DFT (LDA) predicts that orthorhombic Tl2AgSb in Amm2 (remark: doubtful) has a mean Fermi speed of 7.794 10⁵ m/s.

DFT-r2SCAN predicts that tetragonal Sr2CrPd3As4 in P-4m2 has an average net Bader charge per Sr atom of 1.43 e, an average net Bader charge per Cr atom of 0.78 e, an average net Bader charge per Pd atom of -0.45 e and an average net Bader charge per As atom of -0.57 e.

DFT-HSE06 gives the (10-1) surface of Mg5NiO6 in C2/m (ending in Mg5NiO6 over Mg5NiO6, from the bulk band edges) a conduction band minimum below the vacuum level of 0.14 eV.

r2SCAN+rVV10 with HSE06 band edges gives a Cl self-interstitial in Ruddlesden-Popper Rb2CdCl4 (optimal growth conditions for forming the defect) a formation energy at the VBM for charge state +1 of 0.34 eV, a formation energy at the VBM for charge state 0 of 1.58 eV and a formation energy at the VBM for charge state -1 of 3.08 eV.